Calculated properties

| Compound | Symmetry | Functional | Result |
|---|---|---|---|
| CaAg₂Cu₄ | I4/mmm | r²SCAN | volume of the unit cell (Z = 2) 224.9 Å³; volume per atom 16.06 Å³ |
| YSH | P6₃/mmc | r²SCAN | volume of the unit cell 91.01 Å³; number of atoms in the cell 6; volume per atom 15.17 Å³ |
| VMoCr₂C₂ | Pm | GGA-PBEsol | volume of the unit cell (6 atoms) 62.77 Å³ |
| La₃As₄ | P1̄ | r2SCAN+rVV10 | volume of the unit cell 1996 Å³; number of formula units Z 10 |
| Ti3GaC | Pm-3m | r²SCAN | volume of the unit cell 71.25 Å³; number of formula units Z 1 |
| Mg₂Zn₃O₅ | R3̄m | PET-MAD-S 1.6 (machine-learned potential) | volume of the unit cell (hexagonal axes) 287.0 Å³; number of atoms in the cell 30 |
| PtGaSn | F4̄3m | r²SCAN | volume of the unit cell 239.9 Å³; number of formula units Z 4 |
| Ir₅In | P6̄2m | OFR2 | volume of the unit cell (Z = 1) 90.73 Å³ |
| BaAu₂HfS₄ | I222 | GGA-PBEsol | volume of the unit cell (16 atoms) 397.4 Å³ |
| AlGaTe₅ | I4̄ | MACE-MPA-0 (machine-learned potential) | volume of the unit cell 460.9 Å³; number of formula units Z 2; volume per atom 32.92 Å³ |
| Ti₃NbAl₂C₂ | P3m1 | SevenNet-l3i5 (machine-learned potential) | volume of the unit cell (8 atoms) 113.5 Å³ |
| Ba₃O | Cmme | HSEsol+SOC | volume of the unit cell (Z = 4) 856.1 Å³; volume per atom 53.50 Å³ |
| ScGaSi2O7 | C2 | GGA-PBEsol | volume of the unit cell 239.4 Å³; number of formula units Z 2 |
| LiBeB₅As | C2/m | r2SCAN+rVV10 | volume of the unit cell 601.0 Å³; number of formula units Z 8 |
| rhombohedral Al₄C₃ | - | GGA-PBEsol | volume of the unit cell (hexagonal axes) 241.0 Å³; number of formula units Z 3; volume per atom 11.47 Å³ |
| Ge₂STe | Cm | GGA-PBEsol | volume of the unit cell 182.2 Å³; number of formula units Z 2 |